DFT results

triclinic BeInVF6 in P1 by r2SCAN+U+rVV10 → hole effective mass parallel to the layers 5.7 m_0, effective hole mass for density of states calculations 6.3 m_0, effective density of states in the valence band at 300 K 4e+20 cm^-3, ΔE to next VB (same spin) 0.09 eV, energy separation between the spin-up and spin-down valence-band maxima 0.27 eV